Computed values

compound; symmetry; method; remark; result
La6Ir2Se3S; C2/m; r2SCAN+rVV10; -; "energy above hull 5 meV/atom; cohesive energy 6.11 eV/atom; states at Fermi level 0.57 per eV per atom; unenhanced Sommerfeld coefficient 16.0 mJ/(mol K²); density 7.46 g/cm³; formation energy with spin-orbit coupling -1.789 eV/atom"
Cu5Si2; C2/m; PET-MAD, harmonic, on a structure that the potential relaxed and DFT didn't; -; "ratio of the lowest phonon gap's upper edge to its lower (1 if there is no gap) by a learned potential 1.02; zero-point energy by a learned potential 36.0 meV per atom; vibrational entropy at 298 K by a learned potential 210.0 J/(mol K)"
BaAg4Te3; P4/mmm; r2SCAN+rVV10; -; "isochoric heat capacity (50 K) 134.4 J/(mol K); isochoric heat capacity (100 K) 177.6 J/(mol K); isochoric heat capacity (200 K) 193.6 J/(mol K); isochoric heat capacity (298 K) 196.8 J/(mol K); isochoric heat capacity (600 K) 199.2 J/(mol K); isochoric heat capacity (1000 K) 199.2 J/(mol K)"
Zr2ZnAl; Cmmm; r²SCAN; -; "energy above hull 63 meV/atom; cohesive energy 4.49 eV/atom; states at Fermi level 0.69 per eV per atom; unenhanced Sommerfeld coefficient 6.52 mJ/(mol K²); density 6.07 g/cm³"
amorphous Al21.8Y15.8Zr2O60.4; -; r2SCAN+rVV10; a learned potential made the glass; "vibrational entropy at 300 K 2.03 k_B per atom; zero-point energy 77.2 meV/atom"
Tl2MoBr5I; I4mm; PBEsol+DMFT; -; electronic heat capacity coefficient γ 107.28 mJ/(mol K²)
Sc4InN3; P63/mmc; r²SCAN; -; "energy above hull 0.0 meV/atom; cohesive energy 5.89 eV/atom; states at Fermi level 0.24 per eV per atom; unenhanced Sommerfeld coefficient 4.48 mJ/(mol K²); density 4.93 g/cm³"
CrSi3; Pmma; PET-OMat, harmonic, at constant volume, on a structure that the potential relaxed and DFT didn't; -; harmonic heat capacity at 298 K by a learned potential 82.4 J/(mol K)
AgAuP3; C2/m; r²SCAN; -; "vibrational entropy (50 K) 29.0 J/(mol K); vibrational entropy (100 K) 65.0 J/(mol K); vibrational entropy (200 K) 121.0 J/(mol K); vibrational entropy (298 K) 162.5 J/(mol K); vibrational entropy (600 K) 243.5 J/(mol K); vibrational entropy (1000 K) 306.0 J/(mol K)"
SrMn2F6; P-31m; r2SCAN+U; -; "vibrational entropy (50 K) 25.2 J/(mol K); vibrational entropy (100 K) 78.3 J/(mol K); vibrational entropy (200 K) 178.2 J/(mol K); vibrational entropy (298 K) 253.8 J/(mol K); vibrational entropy (600 K) 400.5 J/(mol K); vibrational entropy (1000 K) 513.0 J/(mol K)"
spinel Tm2MgSe4; -; r2SCAN+rVV10; -; "vibrational entropy (50 K) 36.4 J/(mol K); vibrational entropy (100 K) 100.8 J/(mol K); vibrational entropy (200 K) 199.5 J/(mol K); vibrational entropy (298 K) 264.6 J/(mol K); vibrational entropy (600 K) 383.6 J/(mol K); vibrational entropy (1000 K) 472.5 J/(mol K)"
BaMgCu; I4/mmm; r²SCAN; -; "energy above hull 84 meV/atom; cohesive energy 2.55 eV/atom; states at Fermi level 0.81 per eV per atom; unenhanced Sommerfeld coefficient 5.70 mJ/(mol K²); density 3.98 g/cm³"